According to LDA, Ta3C2S (space group P63/mmc) has a heat of formation of -0.8 eV/atom.